{"compound": "NiSi contact to CdSe(0001)", "method": "r²SCAN with HSE06 band edges", "remark": "this method failed a lab check: a barrier's change between two contacts on one III–V crystal; this method failed a lab check: a barrier's change between two nitrides or other such compounds on Si or Ge", "Schottky barrier Φn [eV]": -0.20, "Schottky barrier Φp [eV]": 1.62}
{"compound": "SrRhSn₃", "space_group": "I4mm, no. 107", "method": "DFT-r2SCAN", "ρλ along the worst axis [×10⁻¹⁶ Ω m²]": 25.8}
{"compound": "SrPdGe2", "space_group": "R-3m", "method": "DFT-r2SCAN", "Sr 4d contribution to N(EF) in states per eV per Sr atom": 0.33, "Pd 4d contribution to N(EF) in states per eV per Pd atom": 0.11, "Ge 4s contribution to N(EF) in states per eV per Ge atom": 0.020, "Ge 4p contribution to N(EF) in states per eV per Ge atom": 0.27}
{"compound": "Be₅Ti", "space_group": "P6/mmm, no. 191", "method": "DFT (LDA)", "min. optical phonon freq. at Γ (imag. as negative) [cm⁻¹]": 292.9}
{"compound": "Ca2MgCu4Ga3", "space_group": "P-4m2", "method": "DFT-r2SCAN", "theoretical density [g cm⁻³]": 5.217, "⟨dNN⟩ [Å]": 2.604, "cell parameter a [Å]": 4.179, "c lattice constant [Å]": 10.35, "mean radius of the first coordination shell around the copper site [Å]": 2.496}
{"compound": "InSb(110) contacted by Ag₃Sn(100)", "method": "r²SCAN+rVV10 with HSE06 band edges", "remark": "this method failed a lab check: a barrier's change between two metals on one substrate", "Schottky barrier Φn [eV]": -0.17, "Schottky barrier Φp [eV]": 0.26}
{"compound": "Pt4Co2PdNi", "space_group": "Amm2", "method": "EAM (force field)", "min. optical phonon freq. at Γ (imag. as negative) [cm⁻¹]": 66.31}
{"compound": "A15 V₃Ni", "method": "DFT-r2SCAN", "imaginary part of the interband dielectric function at 3 eV": 18, "imaginary part of the interband dielectric function at 5 eV": 9.0}
{"compound": "(102̄)-oriented LaSe₂ surface", "space_group": "P2₁/c, no. 14", "method": "DFT-r2SCAN", "surface energy γ [J/m2]": 0.60}
{"compound": "a-Se₀.₅₁Sb₀.₃₄Ge₀.₁₅", "method": "r²SCAN+rVV10", "remark": "a learned potential made the glass; this method failed its lab check; its conductivities tend to be low", "Allen–Feldman thermal conductivity κAF at T = 100 K [W/m-K]": 0.142, "Allen–Feldman thermal conductivity κAF at T = 150 K [W/m-K]": 0.150, "Allen–Feldman thermal conductivity κAF at T = 200 K [W/m-K]": 0.153, "Allen–Feldman thermal conductivity κAF at T = 250 K [W/m-K]": 0.155, "Allen–Feldman thermal conductivity κAF at T = 400 K [W/m-K]": 0.157, "Allen–Feldman thermal conductivity κAF at T = 500 K [W/m-K]": 0.157}
{"compound": "TiWSi", "space_group": "I4mm", "method": "PBEsol+DMFT", "largest persistent d-electron local moment in the paramagnet [μB]": 0.066, "instantaneous d-shell moment (maximum over sites) [μB]": 1.586, "mass enhancement factor": 1.066}
{"compound": "BaNiNpSe₃", "space_group": "Cmcm, no. 63", "method": "r²SCAN+rVV10", "spontaneous magnetization [T]": 0.23, "P(EF) [%]": 100}
{"compound": "TlCeCu2Cl8", "space_group": "Cmmm", "method": "r²SCAN+U", "number of 6s electrons per thallium atom in filled states": 2.0, "normalized first moment of the occupied Tl 6s projected density of states about the VBM [eV]": -3.60, "number of 6p electrons per thallium atom in filled states": 0.7, "number of 5d electrons per cerium atom in filled states": 1.9, "number of 4f electrons per cerium atom in filled states": 0.9, "normalized first moment of the occupied Ce 4f projected density of states about the VBM [eV]": -1.30}
{"compound": "Pnma GeS(001) on P-4m2 CdZnTe2(100) [zincblende (110)]", "method": "r²SCAN+rVV10 with HSE06 band edges", "VBO (film − the substrate) [eV]": 0.09, "CBO (film − the substrate) [eV]": 0.25}
{"compound": "Be2TeS", "space_group": "I-42d", "method": "DFT-r2SCAN", "electron effective mass [m0]": 0.37}
{"compound": "(112)-oriented SrAu₂InAl surface", "space_group": "P4/nmm, no. 129", "system": "terminated by Al over Au", "method": "DFT-r2SCAN", "electron work function [eV]": 3.70}